CuInGeS4 (space group I-4, no. 82), +3% biaxial strain in the (100) plane, other dimensions held by DFT-PBEsol → lowest q = 0 optical phonon frequency ν_opt (minus sign if imaginary) 80.18 1/cm
TaMoN2 (space group Pmma, no. 51) by DFT-PBEsol → lowest q = 0 optical phonon frequency ν_opt (minus sign if imaginary) 103.2 1/cm, e-ph coupling constant 0.854, mean free path of electrons at room temperature 3.829 nm
Ga3AlAs3Sb (space group R3m, no. 160), +3.6% shear strain between [0001] and [1-100] by PET-OMat-S+D3(BJ) (machine-learned potential) → lowest q = 0 optical phonon frequency ν_opt (minus sign if imaginary) 38.66 1/cm
HfPd3 (space group Pm-3m, no. 221) by hybrid DFT (HSE06) → lowest q = 0 optical phonon frequency ν_opt (minus sign if imaginary) 104.5 1/cm
BaTa2As2O11 (space group R-3m), +1.2% biaxial strain in the (11-20) plane by DFT-PBEsol → lowest q = 0 optical phonon frequency ν_opt (minus sign if imaginary) -68.73 1/cm, ε∞ (isotropic average) 3.925, polarization-averaged long-wavelength refractive index 1.981
Ca2AuGa (space group Fm-3m, no. 225) by WC → lowest q = 0 optical phonon frequency ν_opt (minus sign if imaginary) 71.05 1/cm
SrMgPd2 (space group R-3m, no. 166) by DFT-PBEsol → lowest q = 0 optical phonon frequency ν_opt (minus sign if imaginary) 82.85 1/cm, phonon-induced electrical resistivity parallel to the basal plane at room temperature 8.516 uOhm cm, phonon resistivity ρph parallel to c at room temperature 24.23 uOhm cm, e-ph coupling constant 0.258, mean free path of electrons at room temperature 13.48 nm
Ru3Zn (space group P-6m2, no. 187), +2% biaxial strain in the (10-10) plane by DFT-PBEsol → lowest q = 0 optical phonon frequency ν_opt (minus sign if imaginary) 86.19 1/cm
AgCu (space group Pmma, no. 51) by EAM (force field) → lowest q = 0 optical phonon frequency ν_opt (minus sign if imaginary) 78.13 1/cm
ordered Hg0.4Zn0.6S (space group R3m, no. 160), +2% uniaxial strain along [11-20], other dimensions held by Stillinger-Weber (force field) → lowest q = 0 optical phonon frequency ν_opt (minus sign if imaginary) 29.48 1/cm
α-PbO (space group P4/nmm) by rVV10 → lowest q = 0 optical phonon frequency ν_opt (minus sign if imaginary) 81.26 1/cm
Mn6N (space group P-31m, no. 162), -0.8% biaxial strain in the (0001) plane by SevenNet-l3i5 (machine-learned potential) → lowest q = 0 optical phonon frequency ν_opt (minus sign if imaginary) 72.91 1/cm
ZrHf2NbN4 (space group P4/mmm, no. 123) by DFT-PBEsol → lowest q = 0 optical phonon frequency ν_opt (minus sign if imaginary) 101.3 1/cm
ZrW3Si2 (space group Fmm2, no. 42) by MACE-MPA-0 (machine-learned potential) → lowest q = 0 optical phonon frequency ν_opt (minus sign if imaginary) 80.81 1/cm
trigonal LiNbO3, -1% biaxial strain in the (11-20) plane by PET-OMat-S (machine-learned potential) → lowest q = 0 optical phonon frequency ν_opt (minus sign if imaginary) 126.8 1/cm
SnB2TiO6 (space group R-3), +0.8% biaxial strain in the (11-20) plane by DFT (r2SCAN) → lowest q = 0 optical phonon frequency ν_opt (minus sign if imaginary) -95.48 1/cm, ε∞ (isotropic average) 5.267, polarization-averaged long-wavelength refractive index 2.295
orthorhombic NiGe, +1% uniaxial strain along [001] by DFT (r2SCAN) → lowest q = 0 optical phonon frequency ν_opt (minus sign if imaginary) 104.6 1/cm
Co (space group Pm-3n, no. 223) by DFT-PBEsol → lowest q = 0 optical phonon frequency ν_opt (minus sign if imaginary) 120.0 1/cm
Li3PSe3S (space group Cm, no. 8) by DFT-PBEsol → lowest q = 0 optical phonon frequency ν_opt (minus sign if imaginary) 51.60 1/cm, ε∞ (isotropic average) 5.181, polarization-averaged long-wavelength refractive index 2.276
Ga5PAs3Sb (space group R3m, no. 160), +2.25% uniaxial strain along [11-20], other dimensions held by PET-OMat-S (machine-learned potential) → lowest q = 0 optical phonon frequency ν_opt (minus sign if imaginary) 38.69 1/cm
BSi2As (space group I-42d, no. 122), +1% biaxial strain in the (100) plane, other dimensions held by hybrid DFT (HSE06) → lowest q = 0 optical phonon frequency ν_opt (minus sign if imaginary) 158.4 1/cm
Cs2MgPbTe4 (space group I-42m) by DFT (r2SCAN) → lowest q = 0 optical phonon frequency ν_opt (minus sign if imaginary) 39.89 1/cm
Sc2Co3Sn2 (space group R3m) by PET-OMat-S (machine-learned potential) → lowest q = 0 optical phonon frequency ν_opt (minus sign if imaginary) 106.0 1/cm
Sr2Cu2CdO2Se2 (space group I4/mmm, no. 139) by hybrid DFT (HSE06) → lowest q = 0 optical phonon frequency ν_opt (minus sign if imaginary) 37.22 1/cm
Zn7S2Se2Te3 (space group R3m, no. 160) by PET-OMat-S+D3(BJ) (machine-learned potential) → lowest q = 0 optical phonon frequency ν_opt (minus sign if imaginary) 24.28 1/cm
V2TaSn (space group Cmcm, no. 63), -2.25% biaxial strain in the (001) plane, other dimensions held by DFT (r2SCAN) → lowest q = 0 optical phonon frequency ν_opt (minus sign if imaginary) 93.39 1/cm
SnWS2Se2 (space group P-6m2) by DFT (LDA) → lowest q = 0 optical phonon frequency ν_opt (minus sign if imaginary) 39.10 1/cm
MgY2Ag (space group P4/mmm, no. 123) by hybrid DFT (HSE06) → lowest q = 0 optical phonon frequency ν_opt (minus sign if imaginary) 87.94 1/cm
BaSnWO6 (space group P312, no. 149), on the lattice of BaPtWO6 by DFT (r2SCAN) → lowest q = 0 optical phonon frequency ν_opt (minus sign if imaginary) 81.29 1/cm, ε∞ (isotropic average) 3.767, polarization-averaged long-wavelength refractive index 1.941, extraordinary minus ordinary refractive index -0.217
scheelite-type BaWO4, +1.2% shear strain between [110] and [001] by DFT (r2SCAN) → lowest q = 0 optical phonon frequency ν_opt (minus sign if imaginary) 62.06 1/cm
Mg3MoP4 (space group Pmn21, no. 31), -1% uniaxial strain along [100] by DFT (r2SCAN) → lowest q = 0 optical phonon frequency ν_opt (minus sign if imaginary) 61.35 1/cm
Si3C (space group Imm2, no. 44) by DFT-PBEsol → lowest q = 0 optical phonon frequency ν_opt (minus sign if imaginary) 62.71 1/cm